Computed values

compound & symmetry & theory & remark & result \\
\hline
TcRuSi$_2$ & Fm$\bar{3}$m & r²SCAN & - & total magnetic moment 0.00 μB/formula unit \\
YIr$_3$B & Pm$\bar{3}$m & r²SCAN & - & magnetic moment 0.00 μB/formula unit \\
Fe$_3$O$_4$F & Cc & r²SCAN & - & net moment 0.00 μB/formula unit \\
Cs$_2$BaMnBr$_6$ & P$\bar{3}$m1 & r²SCAN & another spin order may be lower & magnetic moment 5.0 μB/formula unit \\
CuIrTeO$_6$ & P$\bar{3}$1c & r²SCAN & - & total magnetic moment 2.00 μB per formula unit \\
Hf$_2$MoB$_2$ & Cmmm & r²SCAN & - & total magnetic moment 0.00 μB/formula unit \\
InGa3N4 & Cm & r²SCAN & - & total magnetic moment 0.00 μB/formula unit \\
rocksaline MgMoN$_2$ & - & HSEsol & - & total magnetic moment per formula unit 0.00 μB \\
MoAsO4 & Cc & r2SCAN+U & - & net moment m per formula unit 0.00 μB \\
Ba$_2$Pd & R$\bar{3}$m & r2SCAN+rVV10 & - & net magnetic moment 0.00 μB/formula unit \\
L12-ordered CoPt$_3$ & - & LDA+SOC & - & magnetic moment 2.55 μB per formula unit \\
CsCl-type FeCo & - & r2SCAN+rVV10 & - & net magnetic moment 4.81 μB per formula unit \\